DFT results

Formula, Space group, Theory, Result
MnNiZnGa, F-43m, r²SCAN, distance to the convex hull 64 meV/atom; cohesive energy Ec 3.28 eV atom⁻¹; DOS at EF 0.39 per eV per atom; Sommerfeld constant without mass enhancement 3.64 mJ/(mol K²); D_calc 7.98 g/cc
Co2PdAl3, P4/mmm, r²SCAN, distance to the convex hull 24 meV/atom; cohesive energy Ec 4.70 eV atom⁻¹; DOS at EF 0.31 per eV per atom; Sommerfeld constant without mass enhancement 4.32 mJ/(mol K²); D_calc 6.81 g/cc
Ti3Ir2CuGa2Al, Amm2, r²SCAN, distance to the convex hull 6 meV/atom; cohesive energy Ec 5.34 eV atom⁻¹; DOS at EF 0.23 per eV per atom; Sommerfeld constant without mass enhancement 4.86 mJ/(mol K²); D_calc 9.48 g/cc; formation energy with SOC -0.732 eV atom⁻¹
Mn2CuSb3, P-4m2, r²SCAN, distance to the convex hull 161 meV/atom; cohesive energy Ec 2.99 eV atom⁻¹; DOS at EF 0.52 per eV per atom; Sommerfeld constant without mass enhancement 7.32 mJ/(mol K²); D_calc 7.74 g/cc; formation energy with SOC 0.008 eV atom⁻¹
Ba2Au4Zn3In, P-4m2, r²SCAN, distance to the convex hull 21 meV/atom; cohesive energy Ec 3.02 eV atom⁻¹; DOS at EF 0.45 per eV per atom; Sommerfeld constant without mass enhancement 10.5 mJ/(mol K²); D_calc 9.67 g/cc; formation energy with SOC -0.570 eV atom⁻¹
NiPd2Bi4, C2/m, r²SCAN, distance to the convex hull 31 meV/atom; cohesive energy Ec 3.29 eV atom⁻¹; DOS at EF 0.47 per eV per atom; Sommerfeld constant without mass enhancement 7.77 mJ/(mol K²); D_calc 11.25 g/cc; formation energy with SOC -0.100 eV atom⁻¹
NiRuGe4, I4/mcm, r²SCAN, distance to the convex hull 136 meV/atom; cohesive energy Ec 4.50 eV atom⁻¹; DOS at EF 0.37 per eV per atom; Sommerfeld constant without mass enhancement 5.22 mJ/(mol K²); D_calc 8.30 g/cc
Hf8C2N3, C2/m, r²SCAN, distance to the convex hull 90 meV/atom; cohesive energy Ec 7.40 eV atom⁻¹; DOS at EF 0.37 per eV per atom; Sommerfeld constant without mass enhancement 11.4 mJ/(mol K²); D_calc 13.1 g/cc; formation energy with SOC -1.209 eV atom⁻¹